First-principles data

| formula | symmetry | method | remark | result |
|---|---|---|---|---|
| W2MnSi | #225 | MACE-MPA-0 (machine-learned potential) | not the ground state | cell volume V 219.4 Å³; number of formula units Z 4 |
| MgGeAs2 | Pna21 | SevenNet-l3i5 (machine-learned potential) | - | unit cell volume (Z = 4) 410.1 Å³; volume per atom 25.63 Å³ |
| YAsO4 | #141 | hybrid DFT (HSE06) | - | unit cell volume (24 atoms) 257.0 Å³ |
| Nd(OH)3·H2O | #11 | r²SCAN+rVV10 | - | conventional cell volume 179.4 Å³; number of atoms in the cell 20 |
| beta-Si3N4 | - | r²SCAN+rVV10 | - | cell volume 145.1 Å³; number of formula units Z 2; volume per atom 10.36 Å³ |
| MgMn2Rh2P4 | #11 | r²SCAN+rVV10 | - | volume of the conventional unit cell 267.1 Å³; number of formula units Z 2 |
| hcp Mg | - | DFT-PBEsol | - | cell volume (2 atoms) 44.99 Å³ |
| Li2GaPTe | #123 | PET-OMat-S (machine-learned potential) | - | conventional cell volume 101.4 Å³; number of atoms in the cell 5; volume per atom 20.27 Å³ |
| Hf3Zr3N | #157 | DFT-PBEsol | - | unit cell volume 136.6 Å³; number of atoms in the cell 7 |
| La2BiAs | #123 | DFT-PBEsol | - | unit cell volume (4 atoms) 127.7 Å³; volume per atom 31.93 Å³ |
| K2PtSb | Cmcm | r²SCAN+rVV10 | - | cell volume (16 atoms) 483.5 Å³; volume per atom 30.22 Å³ |
| Rh2O3(II)-type Ga2O3 | - | DFT (r2SCAN) | - | unit cell volume 187.6 Å³; number of formula units Z 4 |